First-principles data

r2SCAN gives NbSbO4 (space group Pnna, no. 52) a ⟨q_Bader⟩(Nb) of 2.89 e, a ⟨q_Bader⟩(Sb) of 2.03 e and a ⟨q_Bader⟩(O) of -1.23 e. r2SCAN with spin–orbit coupling gives CB electrons in BiRe2O6 (space group C2/c, no. 15) (remark: The undoped crystal's own electrons and holes change the coefficient by 10 μV/K or more up to 10²¹ per cm³ at 300 K, up to 10²¹ at 600 K and up to 10²¹ at 900 K, and the second set's often at heavier doping and lower temperature too. Those values hang on the overlap, and on giving electrons and holes the same relaxation time. r2SCAN can close a real gap. HSE06 gives these bands no gap) an absolute Seebeck coefficient S(T = 900 K) at doping level N = 1e+18 cm⁻³ of -11 μV/K, an absolute Seebeck coefficient S(T = 900 K) at doping level N = 1e+19 cm⁻³ of -11 μV/K, an absolute Seebeck coefficient S(T = 900 K) at doping level N = 1e+20 cm⁻³ of -10 μV/K and an absolute Seebeck coefficient S(T = 900 K) at doping level N = 1e+21 cm⁻³ of -2 μV/K.